| Crystal | Space group | Case | Functional | Result |
|---|---|---|---|---|
| TiCo3Ga2 | P-3m1, trigonal | - | r2SCAN meta-GGA | n(Ti 3d) per atom summed over filled states 2.9; occupied Ti 3d band center relative to the Fermi level -2.56 eV; n(Co 3d) per atom summed over filled states 7.9; occupied Co 3d band center relative to the Fermi level -2.19 eV; n(Ga 4s) per atom summed over filled states 1.1; occupied Ga 4s band center relative to the Fermi level -7.73 eV |
| SnAs | C2/m | (20-1) surface | r²SCAN+rVV10 | surface ionization energy 5.15 eV |
| CoP4O12 | P21, monoclinic | - | r²SCAN+U | maximum sphere-projected spin moment 3.09 μ_B; ΔE (lowest non-altermagnetic order minus lowest altermagnetic order) -14 meV per magnetic atom |
| ZrTi2Ru3 | P4/mmm | - | DFT (PBEsol) | formation energy -0.68 eV/atom |